{"compound": "Fe2Te", "space_group": "P63/mcm", "method": "r2SCAN", "magnetic moment [μB per formula unit]": 0.00}
{"compound": "PtFeRe", "space_group": "P3m1", "method": "r2SCAN", "remark": "not the ground state", "magnetic moment [μB/formula unit]": 3.04}
{"compound": "Cs2NaTi3F12", "space_group": "R-3m", "method": "r²SCAN+U", "magnetic moment per formula unit [μB]": 3.00}
{"compound": "UCsF6", "space_group": "R-3", "method": "r2SCAN", "remark": "the magnetic order is undecided", "total spin moment per formula unit [μB]": 1.00}
{"compound": "A15 V3Ga", "space_group": "Pm-3n", "method": "OFR2", "total magnetization per formula unit [Bohr magnetons]": 1.1}
{"compound": "CuNdOTe", "space_group": "P4/nmm", "method": "HSE06", "remark": "4f moments left out", "magnetic moment per formula unit [μB]": 0.00}
{"compound": "CoPd3Ge4", "space_group": "Pm", "method": "r2SCAN", "magnetic moment [μB per formula unit]": 0.00}
{"compound": "Ti2BaKO6", "space_group": "Fm-3m", "method": "PBEsol", "remark": "another spin order may be lower", "total magnetic moment per formula unit [μB]": 0.83}
{"compound": "Sr2MoCrO6", "space_group": "P-1", "method": "PBE+U", "remark": "another spin order may be lower", "total spin moment per formula unit [μB]": 2.0}
{"compound": "HgBeSi2As4", "space_group": "I-4", "method": "r²SCAN+rVV10", "total magnetic moment [μB/formula unit]": 0.00}
{"compound": "V2GdO4", "space_group": "I41/amd", "method": "r2SCAN", "remark": "the magnetic order is undecided", "net magnetic moment [μB per formula unit]": 0.00}
{"compound": "Cu4TeS3", "space_group": "Pmn21", "method": "r2SCAN", "total magnetization per formula unit [Bohr magnetons]": 0.00}
{"compound": "UInTl2I6", "space_group": "R3", "method": "r²SCAN+U", "magnetic moment [μB per formula unit]": 3.0}
{"compound": "TaCr2O6", "space_group": "Pna21", "method": "r²SCAN+U+rVV10", "total magnetization per formula unit [Bohr magnetons]": 5.00}
{"compound": "KRb3Se2", "space_group": "P21/m", "method": "r²SCAN+rVV10", "total magnetic moment per formula unit [μB]": 0.00}
{"compound": "Zr3Se4", "space_group": "Cmmm", "method": "r2SCAN", "magnetic moment per formula unit [μB]": 0.00}
{"compound": "Ni6MnGe6", "space_group": "P6/mmm", "method": "r2SCAN", "total moment μ_tot [μB per formula unit]": 0.00}
{"compound": "GaZnNi6Mn8Sb8", "space_group": "F-43m", "method": "r2SCAN", "total moment μ_tot [μB per formula unit]": 36.89}
{"compound": "Cs2MgHgF6", "space_group": "R-3m", "method": "HSEsol", "total magnetic moment [μB/formula unit]": 0.00}
{"compound": "Cr2NbN3", "space_group": "Immm", "method": "LDA", "total magnetic moment [μB/formula unit]": 4.21}
{"compound": "FeNi", "space_group": "Fmmm", "method": "PBEsol", "remark": "another spin order may be lower", "magnetic moment [μB/formula unit]": 3.13}
{"compound": "CuCo7TeO32S7", "space_group": "P1", "method": "r²SCAN+U", "total magnetic moment [μB/formula unit]": 0.00}
{"compound": "Ag3ZnF6", "space_group": "P21/c", "method": "r²SCAN+rVV10", "magnetic moment per formula unit [μB]": 0.00}
{"compound": "SnPd4Sc2Ge", "space_group": "P4/mmm", "method": "PBEsol", "total spin moment per formula unit [μB]": 0.00}